Computed values

Q: What does GGA-PBEsol give for As3Cr2Hg4I3 (Pm)?
A: The unit-cell volume is 361.1 Å³, the number of formula units Z is 1 and the volume per atom is 30.09 Å³.